Simulation summary

Q: What does PBEsol+DMFT give for a neutral Se vacancy (VSe) (next to 2 Mn) in CsGdMnSe3 [Cmcm, orthorhombic] (36-atom cell) (remark: not the ground state)?
A: The max. long-lived d moment (PM state) is 4.691 μB and the instantaneous d-shell moment (maximum over sites) is 4.726 μB.

Task: estimate the PBEsol+DMFT result for SnGeMoSiO6 [R3, rhombohedral].
Answer: max. long-lived d moment (PM state) 1.807 μB and instantaneous d-shell moment (maximum over sites) 2.153 μB

Task: estimate the PBEsol+DMFT result for vanadium(IV) telluride [P6_3mc, hexagonal].
Answer: max. long-lived d moment (PM state) 0.922 μB, instantaneous d-shell moment (maximum over sites) 2.111 μB and quasi-particle mass in units of the bare band mass 1.884

Task: estimate the PBEsol+DMFT result for Sc3CoIn [P6_3/mmc, hexagonal] (-1.6% uniaxial strain along [1-100]).
Answer: max. long-lived d moment (PM state) 0.023 μB, instantaneous d-shell moment (maximum over sites) 1.368 μB and quasi-particle mass in units of the bare band mass 1.024

Task: estimate the PBEsol+DMFT result for ScFeCr2O6 [R3, rhombohedral] (remark: not the ground state).
Answer: max. long-lived d moment (PM state) 4.743 μB and instantaneous d-shell moment (maximum over sites) 4.768 μB

Q: What does PBEsol+DMFT give for FeNi2HgN [P4/mmm] (on the lattice of FeNi2ZnN)?
A: The max. long-lived d moment (PM state) is 1.848 μB, the instantaneous d-shell moment (maximum over sites) is 2.300 μB and the quasi-particle mass in units of the bare band mass is 4.044.

Task: estimate the PBEsol+DMFT result for Ir3PdNi4 [Pmm2].
Answer: max. long-lived d moment (PM state) 0.220 μB, instantaneous d-shell moment (maximum over sites) 1.062 μB and quasi-particle mass in units of the bare band mass 1.448

Q: What does PBEsol+DMFT give for a neutral O vacancy (VO) (next to 2 Nb and 1 Ti) in ordered Hf0.5Ti0.5NbO4 [C2, monoclinic] (36-atom cell)?
A: The max. long-lived d moment (PM state) is 0.934 μB and the instantaneous d-shell moment (maximum over sites) is 1.506 μB.